Li2Sn2Se3 in C2/m
functional: optB88-vdW
unit cell volume: 351.2 Å³
number of formula units Z: 2

La3In4Cl in I4/mcm, tetragonal
functional: MACE-MPA-0 (machine-learned potential)
unit cell volume (Z = 4): 918.6 Å³
volume per atom: 28.71 Å³

NiZn in R-3m
functional: LDA
unit cell volume (hexagonal axes): 67.61 Å³
number of atoms in the cell: 6

C4H6MnO5 in Pna21, orthorhombic
functional: r2SCAN+U+rVV10
volume of the conventional unit cell (Z = 4): 627.2 Å³
volume per atom: 9.800 Å³

InP in Cmc21
functional: PET-OMat-S (machine-learned potential)
unit cell volume (Z = 4): 211.6 Å³

YO2 in C2/m, monoclinic
functional: BEEF-vdW
cell volume (Z = 4): 159.4 Å³
volume per atom: 13.28 Å³

Y4CoCuPd in P2/m
functional: GAM
unit cell volume: 329.3 Å³
number of atoms in the cell: 14

LiNb8O16 in P-1
functional: r2SCANh
conventional cell volume (Z = 1): 284.0 Å³

Ca2YRh4Sb3 in P-4m2, tetragonal
functional: r²SCAN
volume of the unit cell (10 atoms): 216.5 Å³
volume per atom: 21.65 Å³

Si2GeC in Pm, monoclinic
functional: GGA-PBE
volume of the conventional unit cell: 251.5 Å³
number of atoms in the cell: 16
volume per atom: 15.72 Å³

Ba3Ca3As4P2 in R32, rhombohedral
functional: MACE-MPA-0 (machine-learned potential)
conventional cell volume (hexagonal axes, Z = 3): 1103 Å³
volume per atom: 30.64 Å³

CoPt2Ni in Pmmm, orthorhombic
functional: PET-OMat-S (machine-learned potential)
unit cell volume (4 atoms): 53.50 Å³